Computed values

Q: What does PET-OMat-S (machine-learned potential) give for CuF₆Pb (#148)?
A: The volume of the conventional unit cell (hexagonal axes) is 365.7 Å³ and the number of formula units Z is 3.

Task: estimate the PET-OMat-S (machine-learned potential) result for InN₂Sc (#123).
Answer: volume of the conventional unit cell 49.30 Å³ and number of formula units Z 1

Task: estimate the PET-MAD-S 1.6 (machine-learned potential) result for Mg6GaAl (P4/mmm).
Answer: volume of the conventional unit cell (8 atoms) 162.6 Å³

Task: estimate the r2SCAN+rVV10 result for In₂Se₄Sn (#166).
Answer: volume of the conventional unit cell (hexagonal axes) 543.9 Å³ and number of formula units Z 3